Ca2Cu2Ge [C2/c] by r²SCAN -> Ca-site V_zz 1.68 ×10²¹ V/m², Ca-site field-gradient asymmetry parameter 0.76, absolute value of eQV_zz/h at the calcium nucleus 1.66 MHz, maximum calcium nuclear quadrupole resonance (NQR) frequency 0.334 MHz, Cu-site V_zz 8.97 ×10²¹ V/m², Cu-site field-gradient asymmetry parameter 0.07
K2TlCeCl6 [P21/c] by r2SCAN+U -> K-site V_zz 1.17 ×10²¹ V/m², K-site field-gradient asymmetry parameter 0.69, absolute value of eQV_zz/h at the potassium nucleus 1.71 MHz, maximum potassium nuclear quadrupole resonance (NQR) frequency 0.923 MHz, Tl-site V_zz -4.72 ×10²¹ V/m², Tl-site field-gradient asymmetry parameter 0.30
NbPd6Sn [P4/mmm] by r²SCAN -> Nb-site V_zz 0.17 ×10²¹ V/m², Nb-site field-gradient asymmetry parameter 0.00, absolute value of eQV_zz/h at the niobium nucleus 1.28 MHz, maximum niobium nuclear quadrupole resonance (NQR) frequency 0.213 MHz, Sn-site V_zz -0.59 ×10²¹ V/m², Sn-site field-gradient asymmetry parameter 0.00
Cs4P2Se9 [C2/c] by r2SCAN+rVV10 -> P-site V_zz 3.44 ×10²¹ V/m², P-site field-gradient asymmetry parameter 0.44
BaLaAgTe3 [Cmcm] by r2SCAN+rVV10 -> La-site V_zz 2.01 ×10²¹ V/m², La-site field-gradient asymmetry parameter 0.44, absolute value of eQV_zz/h at the lanthanum nucleus 10.0 MHz, maximum lanthanum nuclear quadrupole resonance (NQR) frequency 2.10 MHz
Mn3Ni2Si [Fd-3m] by r²SCAN -> Mn-site V_zz -4.33 ×10²¹ V/m², Mn-site field-gradient asymmetry parameter 0.40, absolute value of eQV_zz/h at the manganese nucleus 34.6 MHz, maximum manganese nuclear quadrupole resonance (NQR) frequency 10.1 MHz, Ni-site V_zz -2.83 ×10²¹ V/m², Ni-site field-gradient asymmetry parameter 0.01
La2YMg3Ir2Pt [Amm2] by r²SCAN -> La-site V_zz 3.02 ×10²¹ V/m², absolute value of eQV_zz/h at the lanthanum nucleus 15.0 MHz, maximum lanthanum nuclear quadrupole resonance (NQR) frequency 3.21 MHz, Y-site V_zz -3.11 ×10²¹ V/m², Y-site field-gradient asymmetry parameter 0.71
low-temperature tetragonal Pr2NiO4 by r2SCAN+U -> Ni-site V_zz 10.2 ×10²¹ V/m², Ni-site field-gradient asymmetry parameter 0.09, absolute value of eQV_zz/h at the nickel nucleus 39.8 MHz, maximum nickel nuclear quadrupole resonance (NQR) frequency 19.9 MHz
Mg14ZnVO16 [P4/mmm] by r2SCAN+U -> Zn-site V_zz -0.144 ×10²¹ V/m², Zn-site field-gradient asymmetry parameter 0.00, absolute value of eQV_zz/h at the zinc nucleus 0.426 MHz, maximum zinc nuclear quadrupole resonance (NQR) frequency 0.128 MHz, V-site V_zz -0.88 ×10²¹ V/m², V-site field-gradient asymmetry parameter 0.00
NpZrS4 [C2/m] by r2SCAN+rVV10 -> Zr-site V_zz -3.16 ×10²¹ V/m², Zr-site field-gradient asymmetry parameter 0.91, absolute value of eQV_zz/h at the zirconium nucleus 13.5 MHz, maximum zirconium nuclear quadrupole resonance (NQR) frequency 3.61 MHz
ZrV6Ga6 [Immm] by r²SCAN -> Zr-site V_zz -1.93 ×10²¹ V/m², Zr-site field-gradient asymmetry parameter 0.63, absolute value of eQV_zz/h at the zirconium nucleus 8.22 MHz, maximum zirconium nuclear quadrupole resonance (NQR) frequency 2.31 MHz
UCu4Al8 [I4/mmm] by r²SCAN -> Cu-site V_zz -2.57 ×10²¹ V/m², Cu-site field-gradient asymmetry parameter 0.82, absolute value of eQV_zz/h at the copper nucleus 13.7 MHz, maximum copper nuclear quadrupole resonance (NQR) frequency 7.58 MHz
C15H17F2NO2 [P21] by r2SCAN+rVV10 -> N-site V_zz -12.1 ×10²¹ V/m², N-site field-gradient asymmetry parameter 0.10, absolute value of eQV_zz/h at the nitrogen nucleus 5.97 MHz, maximum nitrogen nuclear quadrupole resonance (NQR) frequency 4.62 MHz
NiRuZnAl [Pmmm] by r²SCAN -> Ni-site V_zz -1.99 ×10²¹ V/m², Ni-site field-gradient asymmetry parameter 0.18, absolute value of eQV_zz/h at the nickel nucleus 7.78 MHz, maximum nickel nuclear quadrupole resonance (NQR) frequency 3.91 MHz, Ru-site V_zz -2.66 ×10²¹ V/m², Ru-site field-gradient asymmetry parameter 0.59
C21H15FO2S [P21] by r2SCAN+rVV10 -> S-site V_zz -19.8 ×10²¹ V/m², S-site field-gradient asymmetry parameter 0.20, absolute value of eQV_zz/h at the sulfur nucleus 33.2 MHz, maximum sulfur nuclear quadrupole resonance (NQR) frequency 16.7 MHz, F-site V_zz 27.0 ×10²¹ V/m², F-site field-gradient asymmetry parameter 0.19
Sc3Mg2Pd4 [P-3m1] by r²SCAN -> Mg-site V_zz -0.13 ×10²¹ V/m², Mg-site field-gradient asymmetry parameter 0.00, absolute value of eQV_zz/h at the magnesium nucleus 0.645 MHz, maximum magnesium nuclear quadrupole resonance (NQR) frequency 0.193 MHz
K2NaNpCl6 [P21/c] by r2SCAN+U -> K-site V_zz -0.83 ×10²¹ V/m², K-site field-gradient asymmetry parameter 0.59, absolute value of eQV_zz/h at the potassium nucleus 1.22 MHz, maximum potassium nuclear quadrupole resonance (NQR) frequency 0.643 MHz, Na-site V_zz 0.129 ×10²¹ V/m², Na-site field-gradient asymmetry parameter 0.56
La2RhPt7P [Amm2] by r²SCAN -> La-site V_zz 5.20 ×10²¹ V/m², La-site field-gradient asymmetry parameter 0.33, absolute value of eQV_zz/h at the lanthanum nucleus 25.9 MHz, maximum lanthanum nuclear quadrupole resonance (NQR) frequency 5.49 MHz, Rh-site V_zz -6.16 ×10²¹ V/m², Rh-site field-gradient asymmetry parameter 0.38
Fe2HfF8 [I-42m] by r2SCAN+U -> Fe-site V_zz 18.7 ×10²¹ V/m², Fe-site field-gradient asymmetry parameter 0.27, Hf-site V_zz 13.8 ×10²¹ V/m², Hf-site field-gradient asymmetry parameter 0.00, absolute value of eQV_zz/h at the hafnium nucleus 1125 MHz, maximum hafnium nuclear quadrupole resonance (NQR) frequency 241 MHz
La4CNCl2 [P2/m] by r²SCAN -> C-site V_zz 0.58 ×10²¹ V/m², C-site field-gradient asymmetry parameter 0.10, N-site V_zz 0.58 ×10²¹ V/m², N-site field-gradient asymmetry parameter 0.58, absolute value of eQV_zz/h at the nitrogen nucleus 0.286 MHz, maximum nitrogen nuclear quadrupole resonance (NQR) frequency 0.256 MHz
C14H16Cl2N4O4 [C2/c] by r2SCAN+rVV10 -> Cl-site V_zz -2.52 ×10²¹ V/m², Cl-site field-gradient asymmetry parameter 0.68, absolute value of eQV_zz/h at the chlorine nucleus 4.98 MHz, maximum chlorine nuclear quadrupole resonance (NQR) frequency 2.67 MHz
Sr2AcAlO5 [I4/mcm] by r²SCAN -> Sr-site V_zz -7.12 ×10²¹ V/m², Sr-site field-gradient asymmetry parameter 0.07, absolute value of eQV_zz/h at the strontium nucleus 52.5 MHz, maximum strontium nuclear quadrupole resonance (NQR) frequency 8.74 MHz, Al-site V_zz -0.76 ×10²¹ V/m², Al-site field-gradient asymmetry parameter 0.00
Ca2YAgS4 [P2/m] by r²SCAN -> Ag-site V_zz 2.61 ×10²¹ V/m², Ag-site field-gradient asymmetry parameter 0.16, Y-site V_zz -3.53 ×10²¹ V/m², Y-site field-gradient asymmetry parameter 0.33
BaMgFeF7 [P21/c] by r2SCAN+U -> Ba-site V_zz -5.08 ×10²¹ V/m², Ba-site field-gradient asymmetry parameter 0.92, absolute value of eQV_zz/h at the barium nucleus 29.0 MHz, maximum barium nuclear quadrupole resonance (NQR) frequency 16.4 MHz, Mg-site V_zz -1.21 ×10²¹ V/m², Mg-site field-gradient asymmetry parameter 0.10